We ran r2SCAN on TiFe2B4 (Immm, #71) and found that its Ti 3d PDOS at E_F (states/eV/Ti atom) is 0.42, its Fe 3d PDOS at E_F (states/eV/Fe atom) is 0.69 and its B 2p PDOS at E_F (states/eV/B atom) is 0.11. When Cs2MoOBr5 (I4mm, #107) (-3% biaxial strain in the (001) plane) is calculated with HSE06, the minimum optical phonon frequency ω_min at the Γ point (imaginary modes negative) is 15.18 cm-1. We ran r2SCAN on VFeRu3 (P-1, #2) and found that its average atomic basin volume of vanadium from Bader analysis is 9.4 Å^3, its average atomic basin volume of iron from Bader analysis is 11.0 Å^3 and its average atomic basin volume of ruthenium from Bader analysis is 15.1 Å^3. When LiHoP4O12 (C2/c, #15) (at 600 K) is calculated with r2SCAN, the median phonon mean free path for heat conduction is 9.7 nm, the median speed of heat-carrying phonons is 2.9 km s⁻¹ and the median phonon lifetime (heat-carrying modes) is 3.4 ps. We ran r2SCAN on Ba2CaGa2O6 (I4/mmm) and found that its heat of formation is -2.62 eV atom⁻¹. When Co47BeSi23B (Pm, #6) is calculated with r2SCAN, the V/N is 10.4 Å³/atom. When Au4CuGa2 (Pbam, #55) is calculated with HSE06, the average DOS within approximately ±0.4 eV of the Fermi level is 0.249 states/eV per atom. We ran r2SCAN on Zn2ZrF8 (C2/m, #12) and found that its occupation n_3d per Zn atom is 10, its centroid of the occupied Zn 3d PDOS (E_VBM = 0) is -2.74 eV, its occupation n_4d per Zr atom is 1.5, its centroid of the occupied Zr 4d PDOS (E_VBM = 0) is -3.66 eV, its occupation n_2p per F atom is 5.7 and its centroid of the occupied F 2p PDOS (E_VBM = 0) is -2.50 eV.